Computed values

CsFeO2 (P6322) by r²SCAN+U -> cell volume V 306.9 Å³, number of formula units Z 4, volume per atom 19.18 Å³
Sr$_{2}$HfGeO$_{6}$ (Fm-3m, no. 225) by LDA -> cell volume V 480.7 Å³, number of formula units Z 4
ZnTeO4 (Pbcn) by r²SCAN+rVV10 -> cell volume V 265.7 Å³, number of atoms in the cell 24
B$_{2}$TeS$_{2}$ (P-1, no. 2) by r²SCAN+rVV10 -> cell volume V 1171 Å³, number of formula units Z 12
LiBiS$_{2}$ (P4/mmm, no. 123) by PBE -> cell volume V (4 atoms) 87.47 Å³
Ti$_{2}$CuAl (P4/mmm, no. 123) by SevenNet-0 (machine-learned potential) -> cell volume V 121.9 Å³, number of atoms in the cell 8
MgCd$_{3}$Pt$_{4}$In$_{4}$ (P-43m, no. 215) by r²SCAN+rVV10+SOC -> cell volume V 254.6 Å³, number of formula units Z 1
Fe$_{7}$Al (I4/mmm, no. 139) by r2SCAN -> cell volume V (Z = 2) 189.8 Å³, volume per atom 11.86 Å³
CdAlPSe (R3m, no. 160) by PET-OMat-S (machine-learned potential) -> cell volume V (hexagonal axes, Z = 3) 294.7 Å³
PbTa$_{2}$S$_{7}$ (P2$_{1}$/m, no. 11) by r²SCAN+rVV10 -> cell volume V (Z = 2) 432.2 Å³, volume per atom 21.61 Å³
NdThSb$_{2}$ (I4$_{1}$/amd, no. 141) by r²SCAN+rVV10 -> cell volume V 515.5 Å³, number of formula units Z 4, volume per atom 32.22 Å³
CaSbS$_{2}$Br (C2/m, no. 12) by optB88-vdW -> cell volume V (Z = 4) 549.8 Å³, volume per atom 27.49 Å³
V$_{3}$Te$_{4}$ (C2/m, no. 12) by PBEsol -> cell volume V (14 atoms) 294.9 Å³
TiTaC$_{2}$ (R-3m, no. 166) by r²SCAN+rVV10 -> cell volume V (hexagonal axes, Z = 3) 127.1 Å³
ordered In$_{0.8}$Ga$_{0.2}$As (I-4, no. 82) by SevenNet-l3i5+D3(BJ) (machine-learned potential) -> cell volume V 548.1 Å³, number of atoms in the cell 20
ordered InSe$_{0.5}$S$_{0.5}$ (Pmn2$_{1}$, no. 31) by RPBE+D3 -> cell volume V (8 atoms) 209.8 Å³
Sr$_{2}$OsRhO$_{6}$ (R-3, no. 148) by LAK -> cell volume V (hexagonal axes, Z = 3) 383.2 Å³, volume per atom 12.77 Å³
Co4MnFe3 (Im-3m) by PBEsol -> cell volume V 177.4 Å³, number of atoms in the cell 16
Pb2Cd2SeTe3 (Pmm2) by r2SCAN -> cell volume V 241.3 Å³, number of formula units Z 1, volume per atom 30.16 Å³
ZrGdO₄ (Pbam) by r2SCAN -> cell volume V 282.5 Å³, number of atoms in the cell 24
GaN (P6$_{3}$/mmc, no. 194) by GFN1-xTB (tight binding) -> cell volume V (Z = 2) 45.31 Å³
Mn$_{5}$Sn$_{7}$ (I4mm, no. 107) by r2SCAN -> cell volume V 509.8 Å³, number of atoms in the cell 24
Ba$_{3}$Y$_{4}$O$_{9}$ (R3, no. 146) by PBEsol -> cell volume V (hexagonal axes) 799.6 Å³, number of formula units Z 3, volume per atom 16.66 Å³
LuSc$_{3}$Mo$_{4}$C$_{8}$ (P-3m1, no. 164) by r2SCAN -> cell volume V 180.6 Å³, number of formula units Z 1
Sn2VO4F (P21/c) by r²SCAN+rVV10 -> cell volume V 506.6 Å³, number of atoms in the cell 32, volume per atom 15.83 Å³
NiRu$_{2}$ (P-3m1, no. 164) by r2SCAN -> cell volume V 38.19 Å³, number of formula units Z 1, volume per atom 12.73 Å³
Au$_{2}$CuSn (P-6m2, no. 187) by PBE -> cell volume V 81.77 Å³, number of formula units Z 1
CuF (F-43m, no. 216) by PBE+D3 -> cell volume V 112.2 Å³, number of atoms in the cell 8
Ba$_{2}$MgCdAu$_{4}$Zn$_{2}$ (C222, no. 21) by HSE06 -> cell volume V 493.0 Å³, number of atoms in the cell 20
C$_{2}$H$_{8}$FN$_{4}$O$_{4}$P (Cc, no. 9) by r²SCAN+rVV10 -> cell volume V (80 atoms) 717.6 Å³
Ta2NbCN2 (Amm2) by PBE -> cell volume V (Z = 2) 141.1 Å³
Zr$_{2}$In$_{2}$N (P-3m1, no. 164) by r2SCAN -> cell volume V (Z = 1) 93.25 Å³